First-principles data

## Cu2BeSnSe4 (I-4)
r²SCAN results
constant-volume heat capacity at 50 K: 65.6 J/(mol K)
constant-volume heat capacity at 100 K: 124.8 J/(mol K)
constant-volume heat capacity at 200 K: 169.6 J/(mol K)
constant-volume heat capacity at 298 K: 184.0 J/(mol K)
constant-volume heat capacity at 600 K: 195.2 J/(mol K)
constant-volume heat capacity at 1000 K: 197.6 J/(mol K)

## InGaS$_2$ (Pmn2$_1$)
PET-OMAD-S (machine-learned potential) results
average linear CTE at 300 K: 7.197 10⁻⁶/K
heat-capacity-weighted average of the mode Grüneisen parameters at 300 K: 0.270
constant-pressure heat capacity at 300 K: 91.92 J/(mol K)
entropy at 298.15 K: 130.56 J/(mol K)

## InCo$_4$NiSe$_8$ (F-43m)
PBEsol+DMFT results
electronic specific heat coefficient: 17.01 mJ/(mol K²)

## TaMoRh$_8$ (Cmmm)
PBEsol+DMFT results
electronic specific heat coefficient: 28.60 mJ/(mol K²)

## V$_2$CrB$_6$(10-10) surface (P6/mmm), 13.3 Å thick
PBEsol+DMFT results
electronic specific heat coefficient: 17.226 mJ/(mol K²)

## alpha-Al2O3 (R-3c)
r²SCAN results
constant-volume heat capacity at 50 K: 1.5 J/(mol K)
constant-volume heat capacity at 100 K: 13.0 J/(mol K)
constant-volume heat capacity at 200 K: 51.0 J/(mol K)
constant-volume heat capacity at 298 K: 78.5 J/(mol K)
constant-volume heat capacity at 600 K: 109.5 J/(mol K)
constant-volume heat capacity at 1000 K: 119.0 J/(mol K)
measured: heat capacity 79.45 J/(mol K) (α, 300 K)

## Li$_3$Cu$_4$SnO$_8$ (C2/m)
r²SCAN results
convex hull distance ΔE$_{hull}$: 53 meV atom⁻¹
cohesive energy: 4.22 eV/atom
electronic DOS g(E$_F$): 0.11 per eV per atom
unrenormalized Sommerfeld coefficient γ$_0$: 4.3 mJ/(mol K²)
density ρ: 5.58 g/cc
formation enthalpy with spin-orbit coupling: -1.328 eV/atom

## TiVMoMn (F-43m)
r²SCAN results
convex hull distance ΔE$_{hull}$: 70 meV atom⁻¹
cohesive energy: 4.65 eV/atom
electronic DOS g(E$_F$): 0.94 per eV per atom
unrenormalized Sommerfeld coefficient γ$_0$: 8.84 mJ/(mol K²)
density ρ: 7.19 g/cc

## 3R-LaCuO$_2$
r²SCAN results
phonon entropy at 50 K: 13.6 J/(mol K)
phonon entropy at 100 K: 37.6 J/(mol K)
phonon entropy at 200 K: 79.6 J/(mol K)
phonon entropy at 298 K: 110.8 J/(mol K)
phonon entropy at 600 K: 174.0 J/(mol K)
phonon entropy at 1000 K: 223.2 J/(mol K)

## SnGeAsP (P3m1)
r2SCAN+rVV10 results
convex hull distance ΔE$_{hull}$: 105 meV atom⁻¹
cohesive energy: 3.49 eV/atom
electronic DOS g(E$_F$): 0.03 per eV per atom
unrenormalized Sommerfeld coefficient γ$_0$: 0.28 mJ/(mol K²)
density ρ: 5.19 g/cc
formation enthalpy with spin-orbit coupling: 0.046 eV/atom

## Mn$_4$RuGe (Cmmm)
PBEsol+DMFT results
electronic specific heat coefficient: 75.36 mJ/(mol K²)

## Zn3BeTe4 (Pmn21)
r2SCAN+rVV10, harmonic results
ω$_{upper}$/ω$_{lower}$ of the lowest phonon gap (r2SCAN, 1 if none): 1.16
r2SCAN-calculated energy of zero-point motion: 30.7 meV atom⁻¹
entropy of lattice vibrations at 298 K at the r2SCAN level: 296.0 J/(mol K)

## Ag₂CuSnSe₄ (I-4)
r2SCAN+rVV10 results
convex hull distance ΔE$_{hull}$: 27 meV atom⁻¹
cohesive energy: 3.34 eV/atom
electronic DOS g(E$_F$): 0.61 per eV per atom
unrenormalized Sommerfeld coefficient γ$_0$: 11.44 mJ/(mol K²)
density ρ: 5.92 g/cc
formation enthalpy with spin-orbit coupling: -0.242 eV/atom

## amorphous Se-S-Ge-Sb (24 at.% S, 23 at.% Ge and 11 at.% Sb, balance Se)
r2SCAN+rVV10 results
remark: a learned potential made the glass
phonon entropy at 300 K: 4.56 k_B per atom
E$_{ZPE}$: 31.7 meV atom⁻¹

## La2ScRh4As3 (P-4m2)
r²SCAN results
convex hull distance ΔE$_{hull}$: 76 meV atom⁻¹
cohesive energy: 5.34 eV/atom
electronic DOS g(E$_F$): 0.60 per eV per atom
unrenormalized Sommerfeld coefficient γ$_0$: 14.1 mJ/(mol K²)
density ρ: 8.41 g/cc

## Ba2In2As2P (C2/m)
r2SCAN+rVV10 results
convex hull distance ΔE$_{hull}$: 70 meV atom⁻¹
cohesive energy: 3.67 eV/atom
electronic DOS g(E$_F$): 0.34 per eV per atom
unrenormalized Sommerfeld coefficient γ$_0$: 5.60 mJ/(mol K²)
density ρ: 5.31 g/cc

## AgPt2Se3 (P-3m1)
r²SCAN results
phonon entropy at 50 K: 34.2 J/(mol K)
phonon entropy at 100 K: 88.8 J/(mol K)
phonon entropy at 200 K: 173.4 J/(mol K)
phonon entropy at 298 K: 229.2 J/(mol K)
phonon entropy at 600 K: 331.2 J/(mol K)
phonon entropy at 1000 K: 406.8 J/(mol K)

## Pd$_3$Au (Cmmm)
PBEsol+DMFT results
electronic specific heat coefficient: 18.692 mJ/(mol K²)

## La$_3$PtGa$_3$ (Imm2)
r²SCAN results
convex hull distance ΔE$_{hull}$: 79 meV atom⁻¹
cohesive energy: 4.55 eV/atom
electronic DOS g(E$_F$): 0.96 per eV per atom
unrenormalized Sommerfeld coefficient γ$_0$: 15.75 mJ/(mol K²)
density ρ: 7.47 g/cc
formation enthalpy with spin-orbit coupling: -0.832 eV/atom

## CaMgPt$_2$Si$_2$ (P-3m1)
r²SCAN results
convex hull distance ΔE$_{hull}$: 26 meV atom⁻¹
cohesive energy: 4.99 eV/atom
electronic DOS g(E$_F$): 0.35 per eV per atom
unrenormalized Sommerfeld coefficient γ$_0$: 4.98 mJ/(mol K²)
density ρ: 7.83 g/cc
formation enthalpy with spin-orbit coupling: -0.891 eV/atom

## Hf$_2$ZrNi$_3$PdAs$_4$ (Pm)
r²SCAN results
convex hull distance ΔE$_{hull}$: 27 meV atom⁻¹
cohesive energy: 5.18 eV/atom
electronic DOS g(E$_F$): 0.13 per eV per atom
unrenormalized Sommerfeld coefficient γ$_0$: 3.4 mJ/(mol K²)
density ρ: 9.48 g/cc
formation enthalpy with spin-orbit coupling: -0.823 eV/atom

## CeThPu$_2$N$_4$ (P2/m)
r²SCAN results
convex hull distance ΔE$_{hull}$: 0.0 meV atom⁻¹
cohesive energy: 6.11 eV/atom
electronic DOS g(E$_F$): 0.27 per eV per atom
unrenormalized Sommerfeld coefficient γ$_0$: 5.04 mJ/(mol K²)
density ρ: 11.79 g/cc
formation enthalpy with spin-orbit coupling: -1.674 eV/atom

## La$_3$TiO (Pm-3m)
PBEsol+DMFT results
electronic specific heat coefficient: 14.285 mJ/(mol K²)

## Ba$_6$Mg$_7$F$_{26}$ (Immm)
r²SCAN results
phonon entropy at 50 K: 90 J/(mol K)
phonon entropy at 100 K: 292 J/(mol K)
phonon entropy at 200 K: 686 J/(mol K)
phonon entropy at 298 K: 998 J/(mol K)
phonon entropy at 600 K: 1622 J/(mol K)
phonon entropy at 1000 K: 2106 J/(mol K)

## MgHfWO$_6$ (P4$_2$nm)
r²SCAN results
phonon entropy at 50 K: 11.7 J/(mol K)
phonon entropy at 100 K: 39.6 J/(mol K)
phonon entropy at 200 K: 106.2 J/(mol K)
phonon entropy at 298 K: 165.6 J/(mol K)
phonon entropy at 600 K: 297.9 J/(mol K)
phonon entropy at 1000 K: 406.8 J/(mol K)

## La$_2$Co (R-3m), using the La$_2$Rh cell parameters
PBEsol+DMFT results
electronic specific heat coefficient: 8.286 mJ/(mol K²)

## Li$_3$Mn$_2$ZrSe$_6$ (C2/m)
r²SCAN results
convex hull distance ΔE$_{hull}$: 21 meV atom⁻¹
cohesive energy: 3.92 eV/atom
electronic DOS g(E$_F$): 0.33 per eV per atom
unrenormalized Sommerfeld coefficient γ$_0$: 9.4 mJ/(mol K²)
density ρ: 4.81 g/cc

## Co$_6$In$_2$CN (Fm-3m)
PBEsol+DMFT results
electronic specific heat coefficient: 60.39 mJ/(mol K²)

## Y$_2$Pt$_4$CuSi$_3$ (P-4m2)
r²SCAN results
convex hull distance ΔE$_{hull}$: 8 meV atom⁻¹
cohesive energy: 5.96 eV/atom
electronic DOS g(E$_F$): 0.42 per eV per atom
unrenormalized Sommerfeld coefficient γ$_0$: 9.9 mJ/(mol K²)
density ρ: 10.69 g/cc
formation enthalpy with spin-orbit coupling: -1.060 eV/atom

## SrMg$_2$Ni (Cmcm)
r²SCAN results
convex hull distance ΔE$_{hull}$: 70 meV atom⁻¹
cohesive energy: 2.52 eV/atom
electronic DOS g(E$_F$): 0.65 per eV per atom
unrenormalized Sommerfeld coefficient γ$_0$: 6.16 mJ/(mol K²)
density ρ: 3.34 g/cc

## Nd2Te3O12 (P-3m1)
r2SCAN, harmonic, at constant volume results
harmonic vibrational heat capacity at 298 K calculated with r2SCAN: 314 J/(mol K)

## BaRh$_3$ (R-3m)
r²SCAN results
cohesive energy: 4.66 eV/atom
electronic DOS g(E$_F$): 1.05 per eV per atom
unrenormalized Sommerfeld coefficient γ$_0$: 9.88 mJ/(mol K²)
density ρ: 9.58 g/cc